{"compound": "MoRu2", "space_group": "C2/m", "method": "GGA-PBEsol", "volume of the conventional unit cell (Z = 4) [Å³]": 167.8}
{"compound": "CoH6C4O6", "space_group": "P21/c", "method": "r2SCAN+U+rVV10", "unit cell volume (34 atoms) [Å³]": 296.1}
{"compound": "Zn2SiO4", "space_group": "I-42d", "method": "GGA-PBEsol", "unit cell volume (28 atoms) [Å³]": 318.4, "volume per atom [Å³]": 11.37}
{"compound": "chalcopyrite CdGeAs2", "method": "GGA-PBE", "unit cell volume (16 atoms) [Å³]": 419.5}
{"compound": "Nb6TaZn", "space_group": "I4/mmm", "method": "HSEsol", "cell volume (Z = 2) [Å³]": 275.1}
{"compound": "CoTiO3", "space_group": "R-3", "method": "rigid-ion Morse (force field)", "cell volume (hexagonal axes, Z = 6) [Å³]": 318.0}
{"compound": "polar orthorhombic HfO2", "space_group": "Pca21", "method": "PET-OMAD-S (machine-learned potential)", "volume of the conventional unit cell [Å³]": 131.1, "number of formula units Z": 4}
{"compound": "SiB2O5", "space_group": "Ama2", "method": "r2SCAN+rVV10", "cell volume (Z = 4) [Å³]": 439.0}
{"compound": "CuAlTe2", "space_group": "Fdd2", "method": "r²SCAN", "unit cell volume (32 atoms) [Å³]": 876.6}
{"compound": "L12 NbRu3", "method": "GAM", "volume of the unit cell (Z = 1) [Å³]": 58.83}
{"compound": "MgAg2Cu", "space_group": "I-4m2", "method": "GGA-PBEsol", "conventional cell volume (Z = 2) [Å³]": 124.9, "volume per atom [Å³]": 15.61}
{"compound": "Mg4SeTe3", "space_group": "Cmmm", "method": "r²SCAN", "unit cell volume [Å³]": 397.9, "number of formula units Z": 2}
{"compound": "TiIn3", "space_group": "I4/mmm", "method": "HISS", "unit cell volume [Å³]": 165.3, "number of atoms in the cell": 8}
{"compound": "Na3Sr3SbAs2", "space_group": "P-62m", "method": "r2SCAN+rVV10", "unit-cell volume [Å³]": 253.0, "number of formula units Z": 1}
{"compound": "BaGe2NbN5", "space_group": "R3m", "method": "r2SCAN+rVV10", "volume of the unit cell (hexagonal axes) [Å³]": 724.1, "number of formula units Z": 6, "volume per atom [Å³]": 13.41}
{"compound": "alpha-Si3N4", "method": "GGA-PBE", "unit cell volume [Å³]": 298.9, "number of atoms in the cell": 28, "volume per atom [Å³]": 10.68}
{"compound": "Cr(SO4)F", "space_group": "C2/c", "method": "r2SCAN+U", "volume of the conventional unit cell [Å³]": 330.7, "number of atoms in the cell": 28}
{"compound": "Dy2FeGa6", "space_group": "Fm-3m", "method": "r²SCAN", "cell volume (36 atoms) [Å³]": 644.8, "volume per atom [Å³]": 17.91}
{"compound": "SrLaPt2P2", "space_group": "P-3m1", "method": "HSE", "unit cell volume [Å³]": 128.8, "number of formula units Z": 1}
{"compound": "TaNb2Si2", "space_group": "P4/mbm", "method": "GGA-PBEsol", "volume of the conventional unit cell [Å³]": 155.4, "number of formula units Z": 2}
{"compound": "La8Rh3Pt2", "space_group": "C2/m", "method": "r²SCAN", "unit-cell volume (26 atoms) [Å³]": 828.4}
{"compound": "In2AuSb3", "space_group": "P-3m1", "method": "GGA-PBEsol", "cell volume [Å³]": 155.9, "number of atoms in the cell": 6}
{"compound": "In2Al2AsSb3", "space_group": "P-4m2", "method": "TPSS", "cell volume [Å³]": 246.6, "number of atoms in the cell": 8}
{"compound": "2H-BaNiO3", "space_group": "P63/mmc", "method": "PBEsol+U", "cell volume V (10 atoms) [Å³]": 125.9}